Simulation summary

* Mo3Al8 [C2/m]: DFT (r2SCAN) ε′(633 nm) 23, Im(ε) at 633 nm 17
* HfIrPtZn [I-4m2]: DFT (r2SCAN) ε′(633 nm) 11, Im(ε) at 633 nm 19
* LaMg8Sb6 [R-3]: r²SCAN+rVV10 ε′(633 nm) 15, Im(ε) at 633 nm 2.7
* ThRu3B2 [P6/mmm]: DFT (r2SCAN) ε′(633 nm) 8.9, Im(ε) at 633 nm 19